Calculated properties

| compound | symmetry | method | remark | net magnetic moment [μB/formula unit] |
|---|---|---|---|---|
| MgCrO4 | Cmcm | r2SCAN+rVV10 | - | 0.00 |
| CsCdVF6 | Imma | PBE+U | - | 0.00 |
| zircon ScVO4 | - | r2SCAN+rVV10 | - | 0.00 |
| CoCr2O4 | F-43m | PBE | another spin order may be lower | 6.00 |
| Cs2V4O9 | P4_2/m | r2SCAN | other calculations of this phase find no net moment | 4.00 |
| ZrNb2C2 | Immm | r2SCAN | - | 0.00 |
| NaNiVO4 | P4_122 | r2SCAN | - | 0.00 |
| BiCu3O2(SeO3)2Cl | Pmmn | B3LYP | - | 3.0 |
| Cs2RbTe2 | R-3m | r2SCAN+rVV10 | - | 0.00 |
| CaZn | Pm-3m | r2SCAN+rVV10 | - | 0.00 |
| ZnAl2TiN4 | Pc | r2SCAN | - | 0.00 |
| Ba9MnSn8Ge9 | R3m | r2SCAN | the magnetic order is undecided | 5.00 |
| TaPtSi | Pnma | r2SCAN+rVV10 | - | 0.00 |
| SnGeI4 | P2_1/m | rev-vdW-DF2 | - | 0.00 |
| MnNi2Pd9 | P4/mmm | r2SCAN | - | 9.36 |
| RbCe2CuTe4 | Cmcm | r2SCAN+rVV10 | - | 0.00 |